CaPt2Sn2 (P21/m) | r²SCAN | energy above hull (E_hull) 35 meV/atom | cohesive energy per atom 4.80 eV per atom | DOS at EF 0.39 per eV per atom | band-structure Sommerfeld coefficient γ_band 4.60 mJ/(mol K²) | ρ 9.87 g/cc | formation enthalpy with spin-orbit coupling -0.780 eV per atom
ZnTi2O (Cmcm, orthorhombic) | PBEsol+DMFT | Sommerfeld coefficient 10.772 mJ/(mol K²)
Bi2Ti (I4/mcm, tetragonal), (101) facet, film thickness 4.5 Å | PBEsol+DMFT | Sommerfeld coefficient 11.988 mJ/(mol K²)
Al4Ga3Ta2 (C2/m, monoclinic) | r²SCAN | energy above hull (E_hull) 95 meV/atom | cohesive energy per atom 4.53 eV per atom | DOS at EF 0.33 per eV per atom | band-structure Sommerfeld coefficient γ_band 7.02 mJ/(mol K²) | ρ 7.91 g/cc | formation enthalpy with spin-orbit coupling -0.213 eV per atom